r2SCAN run on Sc2Pt9In (P4/mmm, No. 123) finished: unscreened Drude plasma frequency ħω_p = 4.24 eV, smallest principal value of unscreened ħω_p = 3.87 eV, lowest volume plasmon energy Ep = 23.90 eV, opaque-surface solar absorptance α_sol = 40 %, T_lum (film thickness 10 nm) = 11 %, hyperbolic bandwidth = 0.00 eV
r2SCAN run on MgAgAu (Imm2, No. 44) finished: unscreened Drude plasma frequency ħω_p = 8.26 eV, smallest principal value of unscreened ħω_p = 8.02 eV, −ε1/ε2 at 633 nm = 4.0, opaque-surface solar absorptance α_sol = 16 %, T_lum (film thickness 10 nm) = 47 %, hyperbolic bandwidth = 0.00 eV
r2SCAN+rVV10 run on Ba2RhSbN (P4/mmm, No. 123) finished: unscreened Drude plasma frequency ħω_p = 4.12 eV, smallest principal value of unscreened ħω_p = 1.78 eV, lowest volume plasmon energy Ep = 10.15 eV, opaque-surface solar absorptance α_sol = 53 %, hyperbolic bandwidth = 1.21 eV
r2SCAN run on Mn (I4/mmm, No. 139) finished: unscreened Drude plasma frequency ħω_p = 5.94 eV, lowest volume plasmon energy Ep = 6.32 eV, opaque-surface solar absorptance α_sol = 47 %, T_lum (film thickness 10 nm) = 44 %, average interband contribution to Im(ε) in the 800–2500 nm range = 4.7
r2SCAN run on Zr2CdIn (Cmmm, No. 65) finished: unscreened Drude plasma frequency ħω_p = 4.27 eV, smallest principal value of unscreened ħω_p = 3.24 eV, lowest volume plasmon energy Ep = 13.63 eV, opaque-surface solar absorptance α_sol = 46 %, T_lum (film thickness 10 nm) = 31 %, hyperbolic bandwidth = 0.00 eV
r2SCAN run on Au4InGa2 (R-3m, No. 166) finished: unscreened Drude plasma frequency ħω_p = 7.31 eV, smallest principal value of unscreened ħω_p = 6.78 eV, −ε1/ε2 at 633 nm = 1.4, opaque-surface solar absorptance α_sol = 17 %, T_lum (film thickness 10 nm) = 22 %, hyperbolic bandwidth = 0.00 eV
r2SCAN run on La2RuRh3Sb4 (P-4m2) finished: unscreened Drude plasma frequency ħω_p = 3.31 eV, smallest principal value of unscreened ħω_p = 2.12 eV, lowest volume plasmon energy Ep = 15.60 eV, −ε1/ε2 at 633 nm = 0.00, opaque-surface solar absorptance α_sol = 49 %, T_lum (film thickness 10 nm) = 31 %
r2SCAN run on CsCl-type TmAu finished: unscreened Drude plasma frequency ħω_p = 5.94 eV, lowest volume plasmon energy Ep = 11.79 eV, −ε1/ε2 at 633 nm = 1.2, opaque-surface solar absorptance α_sol = 34 %, T_lum (film thickness 10 nm) = 56 %, average interband contribution to Im(ε) in the 800–2500 nm range = 30
r2SCAN run on PuZrB4 (P6/mmm, No. 191) finished: unscreened Drude plasma frequency ħω_p = 3.22 eV, lowest volume plasmon energy Ep = 18.50 eV, opaque-surface solar absorptance α_sol = 48 %, T_lum (film thickness 10 nm) = 25 %, average interband contribution to Im(ε) in the 800–2500 nm range = 27
r2SCAN run on Y2MgGeC (P4/mmm, No. 123) finished: unscreened Drude plasma frequency ħω_p = 1.81 eV, smallest principal value of unscreened ħω_p = 1.75 eV, lowest volume plasmon energy Ep = 14.35 eV, opaque-surface solar absorptance α_sol = 55 %, T_lum (film thickness 10 nm) = 25 %, hyperbolic bandwidth = 0.00 eV
r2SCAN run on AgAu5Bi (P4/mmm, No. 123) finished: unscreened Drude plasma frequency ħω_p = 6.60 eV, smallest principal value of unscreened ħω_p = 6.19 eV, −ε1/ε2 at 633 nm = 1.2, opaque-surface solar absorptance α_sol = 24 %, T_lum (film thickness 10 nm) = 29 %, hyperbolic bandwidth = 0.00 eV
r2SCAN run on MgIr2Cu (C2/m, No. 12) finished: unscreened Drude plasma frequency ħω_p = 4.85 eV, smallest principal value of unscreened ħω_p = 2.88 eV, lowest volume plasmon energy Ep = 15.04 eV, −ε1/ε2 at 633 nm = 0.22, opaque-surface solar absorptance α_sol = 38 %, T_lum (film thickness 10 nm) = 19 %